{"compound": "ZrGa₂", "space_group": "Cmmm", "method": "r2SCAN", "elastic constant (C44) [GPa]": 67.0, "elastic constant (C55) [GPa]": 90.8, "elastic constant (C66) [GPa]": 73.7}
{"compound": "Ti₂Co₂RhIrAl₂", "space_group": "P4̄m2", "method": "r2SCAN", "elastic constant (C11) [GPa]": 355, "elastic constant (C12) [GPa]": 93.8, "elastic constant (C13) [GPa]": 149, "elastic constant (C33) [GPa]": 299, "elastic constant (C44) [GPa]": 129, "elastic constant (C66) [GPa]": 75.5}
{"compound": "LaZr₉O₂₀", "space_group": "P1", "method": "r2SCAN", "elastic constant (C45) [GPa]": -5.1, "elastic constant (C46) [GPa]": -17.3, "elastic constant (C56) [GPa]": -8.4}
{"compound": "Y₃BiO₇", "space_group": "P1̄", "method": "r2SCAN", "elastic constant (C24) [GPa]": 3.2, "elastic constant (C25) [GPa]": 2.6, "elastic constant (C26) [GPa]": 9.4, "elastic constant (C34) [GPa]": 7.2, "elastic constant (C35) [GPa]": -13.4, "elastic constant (C36) [GPa]": 8.5}
{"compound": "Mg₁₄MnFeO₁₆", "space_group": "Pmmm", "method": "r2SCAN+U", "elastic constant (C11) [GPa]": 297, "elastic constant (C12) [GPa]": 100, "elastic constant (C13) [GPa]": 97.0, "elastic constant (C22) [GPa]": 305, "elastic constant (C23) [GPa]": 100, "elastic constant (C33) [GPa]": 297}
{"compound": "β-metaboric acid", "method": "r2SCAN+rVV10", "elastic constant (C46) [GPa]": -23.2}
{"compound": "MgHf₂Rh₄Zn", "space_group": "R3̄m", "method": "r2SCAN", "elastic constant (C11) [GPa]": 295, "elastic constant (C12) [GPa]": 132, "elastic constant (C13) [GPa]": 127, "elastic constant (C33) [GPa]": 298, "elastic constant (C44) [GPa]": 76.4, "elastic constant (C14) [GPa]": -6.9}
{"compound": "ZrRuIrZn", "space_group": "Pmmm", "method": "r2SCAN", "elastic constant (C44) [GPa]": 105, "elastic constant (C55) [GPa]": 113, "elastic constant (C66) [GPa]": 93.0}
{"compound": "Sc₄GeTe₄", "space_group": "C2/m", "method": "r2SCAN+rVV10", "elastic constant (C11) [GPa]": 90.3, "elastic constant (C12) [GPa]": 33.7, "elastic constant (C13) [GPa]": 24.6, "elastic constant (C22) [GPa]": 104, "elastic constant (C23) [GPa]": 20.6, "elastic constant (C33) [GPa]": 112}
{"compound": "SrP4", "space_group": "P21/c", "method": "r2SCAN+rVV10", "elastic constant (C44) [GPa]": 31.7, "elastic constant (C55) [GPa]": 16.5, "elastic constant (C66) [GPa]": 25.2, "elastic constant (C15) [GPa]": -3.2, "elastic constant (C25) [GPa]": -1.7, "elastic constant (C35) [GPa]": -14.7}
{"compound": "YSc₂HfAs₄", "space_group": "P2/m", "method": "r2SCAN", "elastic constant (C11) [GPa]": 183, "elastic constant (C12) [GPa]": 48.3, "elastic constant (C13) [GPa]": 62.9, "elastic constant (C22) [GPa]": 183, "elastic constant (C23) [GPa]": 63.3, "elastic constant (C33) [GPa]": 168}
{"compound": "SrLa5Zn4", "space_group": "P4/mmm", "method": "r2SCAN", "elastic constant (C11) [GPa]": 59.6, "elastic constant (C12) [GPa]": 22.9, "elastic constant (C13) [GPa]": 24.3, "elastic constant (C33) [GPa]": 44.7, "elastic constant (C44) [GPa]": 21.9, "elastic constant (C66) [GPa]": 25.3}
{"compound": "SrCaAl", "space_group": "C2/m", "method": "r2SCAN", "elastic constant (C46) [GPa]": -2.0}
{"compound": "SiPN₃", "space_group": "Cc", "method": "r2SCAN", "elastic constant (C46) [GPa]": -1.3}
{"compound": "NiMnSe4", "space_group": "P2/m", "method": "r2SCAN+rVV10", "elastic constant (C44) [GPa]": 43.7, "elastic constant (C55) [GPa]": 11.5, "elastic constant (C66) [GPa]": 11.1, "elastic constant (C15) [GPa]": 0.3, "elastic constant (C25) [GPa]": -9.1, "elastic constant (C35) [GPa]": 8.5}
{"compound": "CaYV2O6", "space_group": "Pc", "method": "r2SCAN+U", "elastic constant (C44) [GPa]": 111, "elastic constant (C55) [GPa]": 102, "elastic constant (C66) [GPa]": 105, "elastic constant (C15) [GPa]": -8.6, "elastic constant (C25) [GPa]": 2.7, "elastic constant (C35) [GPa]": -4.3}
{"compound": "TiPd₅In₄", "space_group": "P4/mmm", "method": "r2SCAN", "elastic constant (C11) [GPa]": 169, "elastic constant (C12) [GPa]": 131, "elastic constant (C13) [GPa]": 118, "elastic constant (C33) [GPa]": 170, "elastic constant (C44) [GPa]": 55.2, "elastic constant (C66) [GPa]": 66.9}
{"compound": "ordered Bi₂Te₁.₅Se₁.₅", "space_group": "Cm", "method": "r2SCAN+rVV10 and r2SCAN", "elastic constant (C11) [GPa]": 32.5, "elastic constant (C12) [GPa]": 15.8, "elastic constant (C13) [GPa]": 19.9, "elastic constant (C22) [GPa]": 77.8, "elastic constant (C23) [GPa]": 22.6, "elastic constant (C33) [GPa]": 72.0}
{"compound": "Rb₅AuO₂Te", "space_group": "P4/mmm", "method": "r2SCAN+rVV10", "elastic constant (C11) [GPa]": 44.3, "elastic constant (C12) [GPa]": 9.0, "elastic constant (C13) [GPa]": 14.1, "elastic constant (C33) [GPa]": 57.1, "elastic constant (C44) [GPa]": 7.4, "elastic constant (C66) [GPa]": 8.5}
{"compound": "Eu3NbO6", "space_group": "P21/c", "method": "r2SCAN", "elastic constant (C44) [GPa]": 66.3, "elastic constant (C55) [GPa]": 54.3, "elastic constant (C66) [GPa]": 66.6, "elastic constant (C15) [GPa]": -4.1, "elastic constant (C25) [GPa]": 19.3, "elastic constant (C35) [GPa]": -20.2}
{"compound": "Ba₇B₄Se₁₃", "space_group": "C2/c", "method": "r2SCAN+rVV10", "elastic constant (C44) [GPa]": 15.5, "elastic constant (C55) [GPa]": 20.8, "elastic constant (C66) [GPa]": 14.6, "elastic constant (C15) [GPa]": -1.1, "elastic constant (C25) [GPa]": -1.1, "elastic constant (C35) [GPa]": -0.1}
{"compound": "LaYRhPt", "space_group": "Amm2", "method": "r2SCAN", "elastic constant (C44) [GPa]": 27.8, "elastic constant (C55) [GPa]": 48.9, "elastic constant (C66) [GPa]": 34.3}
{"compound": "Ca2ZnIn3", "space_group": "Cm", "method": "r2SCAN", "elastic constant (C46) [GPa]": 7.8}
{"compound": "YbZnSn", "space_group": "P6₃mc", "method": "r2SCAN", "elastic constant (C11) [GPa]": 121, "elastic constant (C12) [GPa]": 45.8, "elastic constant (C13) [GPa]": 32.1, "elastic constant (C33) [GPa]": 81.9, "elastic constant (C44) [GPa]": 55.5}
{"compound": "SrMnSi₂O₆", "space_group": "C2/c", "method": "r2SCAN+U", "elastic constant (C44) [GPa]": 63.4, "elastic constant (C55) [GPa]": 56.4, "elastic constant (C66) [GPa]": 65.3, "elastic constant (C15) [GPa]": 11.5, "elastic constant (C25) [GPa]": 2.6, "elastic constant (C35) [GPa]": 24.0}
{"compound": "Ga₃AsS₃", "space_group": "Cm", "method": "r2SCAN", "elastic constant (C11) [GPa]": 94.3, "elastic constant (C12) [GPa]": 10.8, "elastic constant (C13) [GPa]": 19.7, "elastic constant (C22) [GPa]": 116, "elastic constant (C23) [GPa]": 27.1, "elastic constant (C33) [GPa]": 88.0}
{"compound": "La4SiBiSe2", "space_group": "P2/m", "method": "r2SCAN+rVV10", "elastic constant (C11) [GPa]": 104, "elastic constant (C12) [GPa]": 33.6, "elastic constant (C13) [GPa]": 45.9, "elastic constant (C22) [GPa]": 111, "elastic constant (C23) [GPa]": 48.5, "elastic constant (C33) [GPa]": 97.8}
{"compound": "Ni₂Pt₂Cu₃", "space_group": "C2/m", "method": "r2SCAN", "elastic constant (C46) [GPa]": 0.4}
{"compound": "PbFeGe₃O₇(OH)₂·H₂O", "space_group": "P2₁/m", "method": "r2SCAN+U", "elastic constant (C11) [GPa]": 185, "elastic constant (C12) [GPa]": 64.0, "elastic constant (C13) [GPa]": 65.1, "elastic constant (C22) [GPa]": 193, "elastic constant (C23) [GPa]": 77.6, "elastic constant (C33) [GPa]": 141}
{"compound": "CoNi", "space_group": "R3̄m", "method": "r2SCAN", "elastic constant (C11) [GPa]": 417, "elastic constant (C12) [GPa]": 160, "elastic constant (C13) [GPa]": 110, "elastic constant (C33) [GPa]": 425, "elastic constant (C44) [GPa]": 72.9, "elastic constant (C14) [GPa]": -40.4}
{"compound": "lead squarate (PbC₄O₄)", "space_group": "I4₁/amd", "method": "r2SCAN", "elastic constant (C11) [GPa]": 84.7, "elastic constant (C12) [GPa]": 21.7, "elastic constant (C13) [GPa]": 34.7, "elastic constant (C33) [GPa]": 205, "elastic constant (C44) [GPa]": 2.5, "elastic constant (C66) [GPa]": 1.7}
{"compound": "LaIrGa", "space_group": "Pnma", "method": "r2SCAN", "elastic constant (C44) [GPa]": 41.5, "elastic constant (C55) [GPa]": 22.8, "elastic constant (C66) [GPa]": 6.4}